Simulation summary

Experiment gives Kr (solid, Fm-3m) at ambient pressure an electron mass of 0.5 m_e (from Wannier series of methyl iodide impurity, impurity absorption spectra). HSE06+D3 gives hexagonal Kr (P6_3/mmc, No. 194) (pressurized to 0.5 GPa) a CBM effective mass of 0.47 mₑ.

r2SCAN+rVV10 gives rhombohedral Bi2Au3Rb3 (R-3m, No. 166) a CBM effective mass of 0.28 mₑ.

DFT-r2SCAN gives monoclinic Zn6S3Te2Se (C2, No. 5) a CBM effective mass of 0.17 mₑ.

r2SCAN+rVV10 predicts that CsCdAlCl6 (P312) has a CBM effective mass of 0.57 mₑ.

DFT-PBEsol predicts that rhombohedral AlB4N5 (R3m, No. 160) has a CBM effective mass of 0.50 mₑ.

r2SCAN+U gives triclinic Mn6O11F (P1, No. 1) a CBM effective mass of 1.90 mₑ.

DFT-HSE06 predicts that tetragonal GaBiO2S (P4mm, No. 99) has a CBM effective mass of 0.31 mₑ.

r2SCAN+rVV10 predicts that monoclinic Tm2SmRb3Te6 (C2/m, No. 12) has a CBM effective mass of 0.49 mₑ.